* MoS4Ti (P-6m2): GFN1-xTB (tight binding) (remark: doubtful: it relaxed to a cell whose proportions differ from the given one's by over 8%) cell volume V (Z = 1) 105.7 Å³
* BaCdFP (P4/nmm): r2SCAN+rVV10 cell volume V (Z = 2) 176.6 Å³
* Au2CuKS2 (P2/c): r²SCAN cell volume V 305.0 Å³, number of formula units Z 2
* CoO6PbPt (P-31c): r2SCAN+U cell volume V 202.9 Å³, number of atoms in the cell 18
* Cd2Be4Se3Te3 (P3m1): GAM cell volume V 302.7 Å³, number of formula units Z 1
* B1 ClRb: BLYP cell volume V 315.8 Å³, number of formula units Z 4
* BHO2 (P21/c): r2SCAN+rVV10 cell volume V (Z = 12) 403.2 Å³
* AlCuPtZr (F-43m): MACE-MPA-0 (machine-learned potential) cell volume V (Z = 4) 258.8 Å³, volume per atom 16.17 Å³